DFT results

## orthorhombic BaPdGe3 (Cmcm)
r²SCAN results
density of electronic states at εF: 0.31 per eV per atom

## Li2BaCrO4 (I-42m), on the lattice of Li2SrCrO4
HSE06 results
bulk modulus: 127 GPa